Formula	Functional	Volumetric expansion from zero-point vibrations relative to the static lattice [% of volume]	Volume V at room temperature [A^3/atom]	Density ρ at room temperature [g cm⁻³]	Bulk modulus K_0 in the static approximation [GPa]	0 K bulk modulus [GPa]	300 K bulk modulus [GPa]	expt.
D022 TiAl3	r²SCAN	0.67	15.84	3.38	115	113	111	density 3.4 g/cm³, bulk modulus 105.6 GPa (tI8, polycrystal, average of single-crystal constants)